We ran hybrid DFT (HSE06) on a copper indium sulfide (101) [I-42d]/copper gallium diselenide (101) [I-42d] junction, coincidence cell 2 (remark: not checked against measurements) and found that its valence band offset Ev(CuInS2) − Ev(CuGaSe2) is -0.21 eV and its conduction band offset Ec(CuInS2) − Ec(CuGaSe2) is -0.40 eV.

When a lithium chloride (100) [Fm-3m]/arsenic telluride (201) [C2/m] junction is calculated with r²SCAN+rVV10 with HSE06 band edges, the valence band offset Ev(LiCl) − Ev(As2Te3) is -2.95 eV and the conduction band offset Ec(LiCl) − Ec(As2Te3) is 4.28 eV.

We ran r²SCAN+rVV10 with HSE06 band edges on Cmc21 Si2N2O(010) on R-3m Ba2PCl(10-14) and found that its valence band offset Ev(Si2N2O) − Ev(Ba2PCl) is -2.59 eV and its conduction band offset Ec(Si2N2O) − Ec(Ba2PCl) is 2.24 eV.

When a lead iodide (0001) [P63mc] [4H polytype]/KErTe2(0001) [R-3m] junction is calculated with r²SCAN+rVV10 with HSE06 band edges (remark: 4f levels left out), the valence band offset Ev(PbI2) − Ev(KErTe2) is -3.27 eV and the conduction band offset Ec(PbI2) − Ec(KErTe2) is -2.72 eV.

We ran r²SCAN+rVV10 with HSE06 band edges on a silicon(100) [Fd-3m]/Sr2In2O5(100) [Ima2] junction and found that its valence band offset Ev(Si) − Ev(Sr2In2O5) is 1.35 eV and its conduction band offset Ec(Si) − Ec(Sr2In2O5) is 0.17 eV.

When an aluminum arsenate (01-12) [P3121]/alumina(01-12) [R-3c] junction is calculated with r²SCAN+rVV10 with HSE06 band edges, the valence band offset Ev(AlAsO4) − Ev(Al2O3) is -0.482 eV and the conduction band offset Ec(AlAsO4) − Ec(Al2O3) is -2.45 eV.

When R-3m Sb2Te3(0001) on F-43m CdS(111)A is calculated with r²SCAN+rVV10 with HSE06 band edges, the valence band offset Ev(Sb2Te3) − Ev(CdS) is 0.766 eV and the conduction band offset Ec(Sb2Te3) − Ec(CdS) is -1.13 eV.

When I-42m Cu2ZnSiTe4(110) on Fd-3m La2Hf2O7(110) is calculated with r²SCAN+rVV10 with HSE06 band edges, the valence band offset Ev(Cu2ZnSiTe4) − Ev(La2Hf2O7) is 2.53 eV and the conduction band offset Ec(Cu2ZnSiTe4) − Ec(La2Hf2O7) is -2.49 eV.

When a boron nitride (110) [F-43m]/gallium arsenide (110) [F-43m] junction is calculated with r²SCAN+rVV10 with HSE06 band edges, the valence band offset Ev(BN) − Ev(GaAs) is -2.74 eV and the conduction band offset Ec(BN) − Ec(GaAs) is 1.74 eV.

When a ScPdSb(110) [F-43m]/copper gallium sulfide (110) [I-42d] junction is calculated with r²SCAN+rVV10 with HSE06 band edges, the valence band offset Ev(ScPdSb) − Ev(CuGaS2) is 1.26 eV and the conduction band offset Ec(ScPdSb) − Ec(CuGaS2) is -0.524 eV.

We ran r²SCAN+rVV10 with HSE06 band edges on a SrNb6O16(010) [Amm2]/manganese selenide (100) [Fm-3m] junction and found that its valence band offset Ev(SrNb6O16) − Ev(MnSe) is -2.98 eV and its conduction band offset Ec(SrNb6O16) − Ec(MnSe) is -2.04 eV.

When a RuGa2(001) [Fddd]/indium phosphide (111)B [F-43m] junction is calculated with r²SCAN+rVV10 with HSE06 band edges, the valence band offset Ev(RuGa2) − Ev(InP) is 1.22 eV and the conduction band offset Ec(RuGa2) − Ec(InP) is 0.429 eV.

We ran r²SCAN+rVV10 with HSE06 band edges on R-3m CaCN2(01-12) on P42/mnm TiO2(110) and found that its valence band offset Ev(CaCN2) − Ev(TiO2) is 1.77 eV and its conduction band offset Ec(CaCN2) − Ec(TiO2) is 3.25 eV.

When a gallium phosphide (100) [F-43m]/barium triselenide (001) [P-421m] junction is calculated with r²SCAN+rVV10 with HSE06 band edges, the valence band offset Ev(GaP) − Ev(BaSe3) is 0.48 eV and the conduction band offset Ec(GaP) − Ec(BaSe3) is 0.83 eV.

When a silver aluminum sulfide (101) [I-42d]/magnesium silicon arsenide (101) [I-42d] junction, coincidence cell 2 is calculated with r²SCAN+rVV10 (remark: this method missed its lab check), the valence band offset Ev(AgAlS2) − Ev(MgSiAs2) is -0.32 eV and the conduction band offset Ec(AgAlS2) − Ec(MgSiAs2) is 0.76 eV.

When a gallium arsenide (111)B [F-43m]/alumina(0001) [R-3c] junction is calculated with r²SCAN+rVV10 with HSE06 band edges, the valence band offset Ev(GaAs) − Ev(Al2O3) is 3.10 eV and the conduction band offset Ec(GaAs) − Ec(Al2O3) is -3.79 eV. In the lab, the interface of GaAs with Al2O3 shows a valence band offset of 3.67 eV (GaAs's edge is the higher, film, HR-XPS core-level) and a conduction band offset of 2.09 eV (Al2O3's edge is the higher, (100) face, ALD film on S-passivated n-GaAs, XPS and energy loss).

We ran r²SCAN+rVV10 with HSE06 band edges on a silica(101) [I-42d]/calcium fluoride (111) [Fm-3m] junction and found that its valence band offset Ev(SiO2) − Ev(CaF2) is 0.310 eV and its conduction band offset Ec(SiO2) − Ec(CaF2) is -1.35 eV.

When F-43m InP(110) on P-43m Cu3TaTe4(110) is calculated with r²SCAN+rVV10 with HSE06 band edges, the valence band offset Ev(InP) − Ev(Cu3TaTe4) is -0.64 eV and the conduction band offset Ec(InP) − Ec(Cu3TaTe4) is -0.89 eV.

When a zinc diselenide (100) [Pa-3]/germanium dioxide (100) [P42/mnm] junction is calculated with r²SCAN+rVV10 with HSE06 band edges, the valence band offset Ev(ZnSe2) − Ev(GeO2) is 3.20 eV and the conduction band offset Ec(ZnSe2) − Ec(GeO2) is 1.11 eV.

We ran r²SCAN+rVV10 with HSE06 band edges on P4/nmm PbClF(001) on P4mm BaTiO3(100) and found that its valence band offset Ev(PbClF) − Ev(BaTiO3) is -1.31 eV and its conduction band offset Ec(PbClF) − Ec(BaTiO3) is -0.311 eV.

We ran r²SCAN+rVV10 with HSE06 band edges on I41/a CaWO4(001) on Fd-3m C(100) and found that its valence band offset Ev(CaWO4) − Ev(C) is -3.57 eV and its conduction band offset Ec(CaWO4) − Ec(C) is -3.29 eV.

When Fm-3m MgO(100) on F-43m YNiSb(100) is calculated with r²SCAN+rVV10 with HSE06 band edges, the valence band offset Ev(MgO) − Ev(YNiSb) is -3.88 eV and the conduction band offset Ec(MgO) − Ec(YNiSb) is 2.41 eV.

We ran r²SCAN+rVV10 with HSE06 band edges on a magnesium oxide (100) [Fm-3m]/HfPdSn(100) [F-43m] junction and found that its valence band offset Ev(MgO) − Ev(HfPdSn) is -2.89 eV and its conduction band offset Ec(MgO) − Ec(HfPdSn) is 3.22 eV.

We ran r²SCAN+rVV10 with HSE06 band edges on a germanium telluride (100) [Fm-3m]/calcium sulfate (010) [Cmcm] junction, coincidence cell 2 and found that its valence band offset Ev(GeTe) − Ev(CaSO4) is 4.14 eV and its conduction band offset Ec(GeTe) − Ec(CaSO4) is -3.80 eV.

When P63/mmc GaSe(0001) on I4/mmm Bi2O2Se(101) is calculated with r²SCAN+rVV10 with HSE06 band edges, the valence band offset Ev(GaSe) − Ev(Bi2O2Se) is -0.610 eV.

When a gadolinium vanadate (110) [I41/amd]/aluminum nitride (10-10) [P63mc] junction is calculated with r²SCAN+rVV10 with HSE06 band edges (remark: 4f levels left out), the valence band offset Ev(GdVO4) − Ev(AlN) is -2.36 eV and the conduction band offset Ec(GdVO4) − Ec(AlN) is -3.55 eV.

When a Ca2AsI(0001) [R-3m]/CaMg2As2(0001) [P-3m1] junction is calculated with r²SCAN+rVV10 with HSE06 band edges, the valence band offset Ev(Ca2AsI) − Ev(CaMg2As2) is -1.67 eV and the conduction band offset Ec(Ca2AsI) − Ec(CaMg2As2) is -1.41 eV.

When a RbTbSe2(0001) [R-3m]/strontium fluoride (111) [Fm-3m] junction is calculated with r²SCAN+rVV10 with HSE06 band edges (remark: 4f levels left out), the valence band offset Ev(RbTbSe2) − Ev(SrF2) is 7.29 eV and the conduction band offset Ec(RbTbSe2) − Ec(SrF2) is 0.760 eV.

We ran hybrid DFT (HSE06) on a silver aluminum telluride (110) [I-42d]/cadmium selenide (110) [F-43m] junction (remark: not checked against measurements) and found that its valence band offset Ev(AgAlTe2) − Ev(CdSe) is 0.79 eV and its conduction band offset Ec(AgAlTe2) − Ec(CdSe) is 1.36 eV.

When an aluminum arsenide (110) [F-43m]/strontium tungstate (001) [I41/a] junction is calculated with r²SCAN+rVV10 with HSE06 band edges, the valence band offset Ev(AlAs) − Ev(SrWO4) is 3.58 eV and the conduction band offset Ec(AlAs) − Ec(SrWO4) is -0.39 eV.

When an indium oxide (110) [Ia-3]/boron nitride (110) [F-43m] junction is calculated with r²SCAN+rVV10 with HSE06 band edges, the valence band offset Ev(In2O3) − Ev(BN) is -1.34 eV and the conduction band offset Ec(In2O3) − Ec(BN) is -4.53 eV.

We ran r²SCAN+rVV10 with HSE06 band edges on a thallium monoselenide (211) [I4/mcm]/gallium oxide (100) [C2/m] junction and found that its valence band offset Ev(TlSe) − Ev(Ga2O3) is 3.13 eV and its conduction band offset Ec(TlSe) − Ec(Ga2O3) is -0.513 eV.